DFT results

Compound  Space group  Method  Theoretical electronic band gap [eV]
Al<sub>3</sub>NiRh<sub>2</sub>  P4/mmm, #123  HSE12s  0.00